We ran r2SCAN meta-GGA on RhRuO4 (I41md) and found that its net magnetic moment μ is 0.00 μB per atom. When Cd2NiO3 (P-3m1) is calculated with HSE03, the net magnetic moment μ is 0.33 μB per atom. When Pb4La4Ti7O24 (Cmce) is calculated with r2SCANh, the net magnetic moment μ is 0.00 μB per atom. We ran PBEsol+SOC on CrNbZn4 (F-43m) and found that its net magnetic moment μ is 0.16 μB per atom. We ran PBEsol+SOC on MnFe2CuN (P4/mmm) and found that its net magnetic moment μ is 1.53 μB per atom. When Co2MnAl (Fm-3m) is calculated with r2SCAN meta-GGA, the net magnetic moment μ is 1.03 μB per atom. When it is measured, the saturation moment per atom is 1.01 μB (L2_1 Heusler). We ran DFT (PBEsol) on MnCo3Ga4 (P4/mmm) and found that its net magnetic moment μ is 0.29 μB per atom. When V2MoPd9 (P4/mmm) is calculated with r2SCAN meta-GGA, the net magnetic moment μ is 0.00 μB per atom. We ran r2SCAN meta-GGA on LiMgVO4 (Cmcm) and found that its net magnetic moment μ is 0.00 μB per atom. When HfTi7N8 (Fm-3m) is calculated with r2SCAN meta-GGA, the net magnetic moment μ is 0.00 μB per atom. We ran r2SCAN+U on NiGa7Mo8O32 (Fmm2) and found that its net magnetic moment μ is 0.00 μB per atom. We ran r2SCAN meta-GGA on Ca2NiO4 (I4/mmm) (moments aligned ferromagnetically) and found that its net magnetic moment μ is 0.05 μB per atom. When LaTiAg6 (Pmm2) is calculated with r2SCAN meta-GGA, the net magnetic moment μ is 0.00 μB per atom. When LaAsTe (Pnma) is calculated with r2SCAN meta-GGA, the net magnetic moment μ is 0.00 μB per atom. We ran r2SCAN+rVV10 on Rb2PtAs (Cmcm) and found that its net magnetic moment μ is 0.13 μB per atom. When Fe2PdPt4Cu (P4mm) is calculated with r2SCAN meta-GGA, the net magnetic moment μ is 0.96 μB per atom.